At the HSE06 level, Al₂SeS (R3m) shows a theoretical minimum direct energy gap of 3.30 eV and a theoretical band gap in the presence of spin-orbit coupling of 2.22 eV.

According to r2SCAN, FePdPt9Cr2Te20 (P3m1) has a magnetization M of 0.09 Bohr magnetons per atom.

According to LDA, RbY2TlS4 (P-6m2) has a lowest ω_opt(Γ) (< 0 if imaginary) of 45.31 1/cm.

At the r2SCAN level, PdAuS₂ (R3̄m) shows an ω_p of 3.21 eV, a root mean square (RMS) electron velocity on the Fermi surface of 3.75 ×10⁵ m/s, a ρ·λ of 20.1 ×10⁻¹⁶ Ω m², a minimum plasma frequency of 3.08 eV, a Drude plasma energy (maximum over directions) of 3.47 eV and a product of resistivity and electron mean free path along the most favourable axis of 16.7 ×10⁻¹⁶ Ω m².